DFT results

r2SCAN meta-GGA predicts that Sc6FeSn2 (P-62m) has an elastic stiffness C11 of 133 GPa, an elastic stiffness C12 of 36.1 GPa, an elastic stiffness C13 of 56.8 GPa, an elastic stiffness C33 of 90.8 GPa and an elastic stiffness C44 of 58.4 GPa.
r²SCAN shifted to the HSE06 gap gives orthorhombic K2SrTiO4 (Pmn2_1, #31) a refractive index at 589 nm for light polarized along a of 1.73, a b-axis refractive index at 589 nm of 1.71 and a refractive index nc at 589 nm of 1.72.
HSE06 + spin-orbit coupling gives SrSnTa2O7 (I-4m2) an undoped Seebeck coefficient α at 900 K (scattering rate ∝ DOS) of -512 uV/K.
HSE06 hybrid DFT gives CsUBr5 (C2/c) a theoretical band-gap energy of 3.2 eV.
r2SCAN meta-GGA gives cubic Sr3Au4Al4 (I-43m, #217) a Fermi-level density of states of 0.76 per eV per atom.
r2SCAN meta-GGA predicts that trigonal Ti3Ta2AlC2 (P3m1, #156) has a mass per unit volume of 8.050 g/cc, an average nearest-neighbor distance of 2.335 Å, a cell parameter a of 3.052 Å, a lattice constant c of 14.23 Å and a mean radius of the first coordination shell around the titanium site of 2.718 Å.
r2SCAN meta-GGA predicts that tetragonal NbMnPd2 (P4/mmm, #123) has a local magnetic moment on Nb of -1.09 μB, a local magnetic moment on Mn of 3.48 μB and a local magnetic moment on Pd of -0.06 μB.
HSE06 hybrid DFT predicts that Sr7Ir4O19 (P-1) has a theoretical minimum direct energy gap of 1.92 eV.
r²SCAN+rVV10 predicts that tetragonal AgInCl4 (P-42c, #112) has a hull distance of 97 meV/atom, an E_coh per atom of 2.95 eV atom⁻¹ and a mass per unit volume of 3.54 g/cc.
r2SCAN meta-GGA predicts that CrPt2Au (P4/mmm) has a reflectivity for light of wavelength 450 nm of 66 %, a reflectivity for light of wavelength 550 nm of 64 %, a reflectivity for light of wavelength 633 nm of 60 % and a reflectivity for light of wavelength 650 nm of 59 %.
PET-OMat (a learned potential that was trained on PBE), at its own relaxed structure and not DFT's predicts that antifluorite lithium telluride has an enthalpy of formation of -1.1 eV atom⁻¹. Measurements on it find a formation enthalpy of -355.64 kJ/mol (298.15 K).
r2SCAN meta-GGA gives tetragonal Mg2B24C (P-4n2, #118) (remark: signs depend on the cell's orientation) a lattice contribution to the linear electro-optic coefficient r13 of 0.00 pm/V and a lattice contribution to the linear electro-optic coefficient r51 of 0.02 pm/V.
r²SCAN + spin-orbit coupling predicts that hole-type charge carriers in orthorhombic KTaB2O6 (Pmn2_1, #31) has a maximum power factor divided by relaxation time at 300 K of 18 ×10¹⁰ W/(m K² s), a maximum power factor divided by relaxation time at 600 K of 28 ×10¹⁰ W/(m K² s) and a maximum power factor divided by relaxation time at 900 K of 32 ×10¹⁰ W/(m K² s).
r²SCAN + spin-orbit coupling gives orthorhombic VMnNiPt (Pmmm, #47) a V orbital magnetic moment (spin quantization axis along c) of -0.016 μB and a Pt orbital magnetic moment (spin quantization axis along c) of 0.041 μB.
r²SCAN+U predicts that Cs2CuAuF8 (Immm) has an electric field gradient (EFG) Vzz at cesium nuclei of -5.83 ×10²¹ V/m², an asymmetry parameter η of the Cs EFG tensor of 0.55, a Cs quadrupolar coupling magnitude of 0.483 MHz, a highest-frequency Cs NQR line of 0.100 MHz, an electric field gradient (EFG) Vzz at copper nuclei of -22.3 ×10²¹ V/m² and an asymmetry parameter η of the Cu EFG tensor of 0.03.
r2SCAN meta-GGA gives cubic Y3MgO (Pm-3m, #221) a K0 of 74 GPa.
r²SCAN+rVV10 predicts that tetragonal MgGaAlTe4 (I-4, #82) has a K0 of 32 GPa.
r²SCAN+U+rVV10 shifted to the HSE06 gap predicts that trigonal Ga2VBr2Cl6 (P-3, #147) has a direct-transition absorption onset at α = 1 × 10⁴ cm⁻¹ of 4.30 eV, a theoretical absorption threshold measured from the band-gap energy of 0.16 eV, a direct-transition absorption onset at α = 10 × 10⁴ cm⁻¹ of 6.27 eV, an α_direct at λ = 589 nm of 0.00 per μm and a theoretical maximum power conversion efficiency of a 0.5 μm thick solar cell from direct absorption of 0.0 %.
r²SCAN+rVV10 gives orthorhombic CsTl3Cl4 (Cmmm, #65) an electric field gradient (EFG) Vzz at cesium nuclei of 2.19 ×10²¹ V/m², an asymmetry parameter η of the Cs EFG tensor of 0.75, a Cs quadrupolar coupling magnitude of 0.181 MHz and a highest-frequency Cs NQR line of 0.037 MHz.
r2SCAN meta-GGA gives Mn2CuAl (P4mm) an ε2^inter(3 eV) of 13 and an ε2^inter(5 eV) of 11.
r2SCAN meta-GGA gives Ce3NiSiS7 (P63) a Si–S nearest-neighbor distance of 2.10 Å, a Ni–S nearest-neighbor distance of 2.20 Å and a Ce–S nearest-neighbor distance of 2.82 Å.
r2SCAN meta-GGA predicts that tetragonal FeRu3Si2 (P4/mmm, #123) has a magnetic moment of 0.0 μB/atom.
r²SCAN+rVV10 predicts that triclinic C24H34N2O2Si2 (P-1, #2) has an elastic stiffness C45 of -0.7 GPa, an elastic stiffness C46 of 3.4 GPa and an elastic stiffness C56 of -0.3 GPa.
r2SCAN meta-GGA predicts that tetragonal AgCuIn2S4 (I-4, #82) (at 300 kelvin) has a median MFP of heat-carrying phonons of 81 nm, a median speed of heat-carrying phonons of 1.9 km s⁻¹ and a median relaxation time of heat-carrying phonons of 40 ps.
r²SCAN+rVV10 gives the cubic Co2FeSi (100)/tetragonal Cu2HgGeS4 (001) interface (remark: this method failed a lab check: work of separation) a work of separation W_sep of 1.87 J m-2.
r2SCAN meta-GGA predicts that cubic Pt7Ga (Fm-3m, #225) (remark: metallic, and in good metals electrons carry most of the heat) has a Wiedemann–Franz electronic thermal conductivity at 300 K of 28 W m⁻¹ K⁻¹, a B/G of 4.41, a longitudinal speed of sound of 4.11 km s⁻¹, a shear sound velocity of 1.71 km s⁻¹, an average sound velocity of 1.94 km s⁻¹, a Debye temperature of 233 K and a minimum lattice thermal conductivity κ_min of 0.68 W m⁻¹ K⁻¹.
r2SCAN meta-GGA gives hexagonal Sr7Au3 (P6_3mc, #186) an ε2^inter(0.5 eV) of 56, an ε2^inter(0.75 eV) of 42, an ε2^inter(1 eV) of 33, an ε2^inter(1.25 eV) of 25, an ε2^inter(1.5 eV) of 17 and an ε2^inter(2 eV) of 9.3.
r2SCAN meta-GGA gives MgInGa14 (Amm2) an ε2^inter(0.5 eV) of 284, an ε2^inter(0.75 eV) of 147, an ε2^inter(1 eV) of 86, an ε2^inter(1.25 eV) of 62, an ε2^inter(1.5 eV) of 42 and an ε2^inter(2 eV) of 23.
r²SCAN+U predicts that BaMn2(PO4)2 (R-3) has a hull distance of 0.0 meV/atom and a mass per unit volume of 4.41 g/cc.
r²SCAN+U+rVV10 gives calcite-type vanadium borate (R-3c, #167) a K0 of 210 GPa.
r2SCAN meta-GGA predicts that monoclinic RbPaTiO5 (C2/c, #15) has a hull distance of 35 meV/atom, an E_coh per atom of 6.57 eV atom⁻¹, a mass per unit volume of 5.31 g/cc and a heat of formation with spin-orbit effects included of -3.333 eV atom⁻¹.
r²SCAN+U gives CsLiUBr6 (P-31c) an abs(m_spin) on U (SOC) of 1.85 μB and a net spin magnetic moment including spin–orbit interaction of 1.90 μB per formula unit.